{"compound": "O12 Sc6 Te1", "space_group": "R-3", "method": "GGA-PBEsol", "cell volume (hexagonal axes, Z = 3) [Å³]": 640.8}
{"compound": "Fe1 La1 O4", "space_group": "I4_1/amd", "method": "r2SCAN+U", "cell volume (24 atoms) [Å³]": 360.7}
{"compound": "HfSi2", "space_group": "P21/m", "method": "HSE", "cell volume (6 atoms) [Å³]": 97.24}
{"compound": "Hf5 Si3", "space_group": "P6_3/mcm", "method": "PET-OMAD-S (machine-learned potential)", "cell volume (Z = 2) [Å³]": 288.8, "volume per atom [Å³]": 18.05}
{"compound": "Cs3 Ga7 Sb4 Si6", "space_group": "F-43m", "method": "r2SCAN+rVV10", "cell volume [Å³]": 4050, "number of atoms in the cell": 160}
{"compound": "wurtzite boron antimonide", "method": "AM05", "cell volume [Å³]": 72.68, "number of formula units Z": 2}
{"compound": "cobalt cyanamide", "space_group": "P6_3/mmc", "method": "r²SCAN", "cell volume [Å³]": 70.73, "number of formula units Z": 2, "volume per atom [Å³]": 8.841}
{"compound": "Rb2Al2PbSn", "space_group": "P4mm", "method": "vdW-DF-C09", "cell volume (Z = 1) [Å³]": 191.8, "volume per atom [Å³]": 31.97}
{"compound": "Ni1 O4 Pt1", "space_group": "P2/m", "method": "rev-vdW-DF2", "cell volume [Å³]": 65.23, "number of formula units Z": 1, "volume per atom [Å³]": 10.87}
{"compound": "Al4 As3 Sb1", "space_group": "P-43m", "method": "GFN1-xTB (tight binding)", "cell volume [Å³]": 180.7, "number of formula units Z": 1}
{"compound": "Cd1 Pb1 Te2", "space_group": "R-3m", "method": "PET-OMat-S (machine-learned potential)", "cell volume (hexagonal axes, Z = 3) [Å³]": 384.3}
{"compound": "Mo3 N2 O14", "space_group": "Imm2", "method": "rev-vdW-DF2", "cell volume (38 atoms) [Å³]": 460.2}
{"compound": "Ir1 Zr1", "space_group": "Pnma", "method": "GGA-PBE", "cell volume [Å³]": 148.6, "number of atoms in the cell": 8, "volume per atom [Å³]": 18.58}
{"compound": "O8 Si1 Sn3", "space_group": "R-3", "method": "SevenNet-0 (machine-learned potential)", "cell volume (hexagonal axes) [Å³]": 377.2, "number of atoms in the cell": 36}
{"compound": "Y2Ni17", "space_group": "C2/m", "method": "GGA-PBE", "cell volume [Å³]": 481.5, "number of atoms in the cell": 38}
{"compound": "lead hafnium oxide", "space_group": "P2_1/m", "method": "GGA-PBEsol", "cell volume (10 atoms) [Å³]": 148.3, "volume per atom [Å³]": 14.83}
{"compound": "Sn2ZrGeSi4O16", "space_group": "Fmmm", "method": "MACE-MPA-0 (machine-learned potential)", "cell volume [Å³]": 970.1, "number of atoms in the cell": 96, "volume per atom [Å³]": 10.11}
{"compound": "Pb3 Se4 Sr1", "space_group": "Pm-3m", "method": "PET-OMAD-S (machine-learned potential)", "cell volume (8 atoms) [Å³]": 230.3, "volume per atom [Å³]": 28.79}
{"compound": "Cd4 S3 Se1", "space_group": "P-43m", "method": "PET-OMat-S (machine-learned potential)", "cell volume [Å³]": 216.5, "number of atoms in the cell": 8}
{"compound": "Ca1 Ge4", "space_group": "P-3m1", "method": "r²SCAN", "cell volume (5 atoms) [Å³]": 117.6}
{"compound": "Sn2Pb2CGe3", "space_group": "R3m", "method": "PET-OMat-S (machine-learned potential)", "cell volume (hexagonal axes, 24 atoms) [Å³]": 677.1}
{"compound": "As2 O6 Ra1", "space_group": "P-31m", "method": "HSE", "cell volume (9 atoms) [Å³]": 125.3}
{"compound": "Ta1 Ti3", "space_group": "Fm-3m", "method": "MACE-MPA-0 (machine-learned potential)", "cell volume [Å³]": 275.0, "number of formula units Z": 4, "volume per atom [Å³]": 17.19}
{"compound": "Hf1 Nb1 Rh6", "space_group": "P4/mmm", "method": "BLYP", "cell volume [Å³]": 126.3, "number of formula units Z": 1}
{"compound": "Li2 N6 Nb3 U1", "space_group": "C2/m", "method": "r²SCAN", "cell volume [Å³]": 260.6, "number of atoms in the cell": 24, "volume per atom [Å³]": 10.86}
{"compound": "half-Heusler HfPtGe", "space_group": "F-43m", "method": "GGA-PBE", "cell volume [Å³]": 235.0, "number of formula units Z": 4, "volume per atom [Å³]": 19.59}
{"compound": "As1 Nb2 P2 Ta1", "space_group": "Cm", "method": "MACE-MPA-0 (machine-learned potential)", "cell volume (24 atoms) [Å³]": 388.1}
{"compound": "C2H10N12O", "space_group": "P-1", "method": "r2SCAN+rVV10", "cell volume [Å³]": 407.5, "number of formula units Z": 2, "volume per atom [Å³]": 8.150}
{"compound": "Ir2 Mo1 Ti3", "space_group": "Cmmm", "method": "PET-MAD-S 1.6 (machine-learned potential)", "cell volume [Å³]": 181.6, "number of formula units Z": 2}
{"compound": "Ag1 S8 Sc5", "space_group": "F-43m", "method": "r²SCAN", "cell volume (56 atoms) [Å³]": 1236}
{"compound": "In1 Lu1 O8 W2", "space_group": "P-3m1", "method": "PET-OMat-S (machine-learned potential)", "cell volume (12 atoms) [Å³]": 238.1}
{"compound": "Au1 Ba1 Ge1", "space_group": "P6_3/mmc", "method": "r²SCAN", "cell volume [Å³]": 169.4, "number of formula units Z": 2}